Calculated properties

At the r2SCAN+rVV10 level, Hf2InC MAX phase shows a ρ of 11.54 g/cm3, an energy above the convex hull of competing phases of -34 meV atom⁻¹, a cohesive energy of 6.77 eV atom⁻¹ and a DOS(EF) of 0.23 per eV per atom. In the lab, it shows a density of 11.57 g/cm³ (theoretical density from lattice parameters).
At the r2SCAN+rVV10 level, double perovskite Cs2KAgF6 shows a ρ of 4.60 g/cm3 and a cohesive energy of 3.51 eV atom⁻¹.
At the GGA-PBE level, tetragonal PbO (P4/nmm) shows a ρ of 8.02 g/cm3, an energy above the convex hull of competing phases of -181 meV atom⁻¹ and a cohesive energy of 4.13 eV atom⁻¹. In experiments on PbO (P4/nmm), the density is 9.2 g/cm³ (litharge) and the cohesive energy is 3.4214 eV per atom (red, 0 K).
According to r2SCAN meta-GGA, rhombohedral Si2O3Br2 (R3) has a ρ of 2.93 g/cm3, an energy above the convex hull of competing phases of 32 meV atom⁻¹ and a cohesive energy of 5.17 eV atom⁻¹.
At the r2SCAN meta-GGA level, orthorhombic Cs4Ni3PtO8 (Amm2) shows a ρ of 4.74 g/cm3, a cohesive energy of 4.07 eV atom⁻¹ and a DOS(EF) of 0.166 per eV per atom.
At the r2SCAN meta-GGA level, orthorhombic Na2LiAuTe2 (Ibam) shows a ρ of 4.83 g/cm3, an energy above the convex hull of competing phases of 29 meV atom⁻¹ and a cohesive energy of 2.82 eV atom⁻¹.
According to r2SCAN+rVV10, trigonal Li3LaBi2 (P-3m1) has a ρ of 6.60 g/cm3, an energy above the convex hull of competing phases of -32 meV atom⁻¹ and a cohesive energy of 3.25 eV atom⁻¹.
At the r2SCAN meta-GGA level, tetragonal CaPdZnP2 (I-4m2) shows a ρ of 5.32 g/cm3, a cohesive energy of 3.60 eV atom⁻¹ and a DOS(EF) of 0.408 per eV per atom.
According to r2SCAN meta-GGA, monoclinic K2PH2 (Cm) has a ρ of 1.61 g/cm3 and a cohesive energy of 2.32 eV atom⁻¹.
At the r2SCAN meta-GGA level, CaPtHg2 (Cmcm) shows a ρ of 11.83 g/cm3, an energy above the convex hull of competing phases of 20 meV atom⁻¹, a cohesive energy of 2.76 eV atom⁻¹ and a DOS(EF) of 0.41 per eV per atom.
At the r2SCAN meta-GGA level, tetragonal Nb5FeB2 (I4/mcm) shows a ρ of 7.95 g/cm3, a cohesive energy of 6.50 eV atom⁻¹ and a DOS(EF) of 0.573 per eV per atom.
At the r2SCAN meta-GGA level, hexagonal Mn4RhSb4 (P63/mmc) shows a ρ of 7.33 g/cm3, an energy above the convex hull of competing phases of 73 meV atom⁻¹, a cohesive energy of 3.42 eV atom⁻¹ and a DOS(EF) of 0.40 per eV per atom.
According to r2SCAN+rVV10, monoclinic CdSb7As (Cm) has a ρ of 6.59 g/cm3, an energy above the convex hull of competing phases of 30 meV atom⁻¹, a cohesive energy of 2.66 eV atom⁻¹ and a DOS(EF) of 0.06 per eV per atom.
At the r2SCAN meta-GGA level, Ba2EuSbO6 (R-3) shows a ρ of 6.95 g/cm3, an energy above the convex hull of competing phases of -97 meV atom⁻¹ and a cohesive energy of 5.33 eV atom⁻¹. When Ba2EuSbO6 (Fm-3m) is measured, the density is 6.996 g/cm³.
At the r2SCAN meta-GGA level, tetragonal Tl3AlF6 (I4/mmm) shows a ρ of 7.02 g/cm3, an energy above the convex hull of competing phases of 65 meV atom⁻¹ and a cohesive energy of 4.18 eV atom⁻¹.
At the GGA-PBE level, tetragonal Lu2TeO6 (P42/mnm) shows a ρ of 7.87 g/cm3, an energy above the convex hull of competing phases of 46 meV atom⁻¹ and a cohesive energy of 5.71 eV atom⁻¹.